Computed values

LiMn2Ni9 intermetallic (space group P4/mmm); DFT (r2SCAN); width of the hyperbolic range of photon energy: 0.00 eV; chroma C*: 1; lightness L*: 82.4; redness a*: 0.00; yellowness b*: 1; least plasma energy over polarisations: 4.25 eV
Sc3IrZn2 (space group P-3m1); DFT (r2SCAN); width of the hyperbolic range of photon energy: 0.00 eV; chroma C*: 12; lightness L*: 75; redness a*: 2; yellowness b*: 11; least plasma energy over polarisations: 2.92 eV